Computed values

| Formula | Space group | Method | Magnetic moment per formula unit [μB] |
|---|---|---|---|
| SrLaZnSbO6 | P-1 | DFT (r2SCAN) | 0.00 |
| Li₂MgGeO₄ | No. 74 | DFT (r2SCAN) | 0.00 |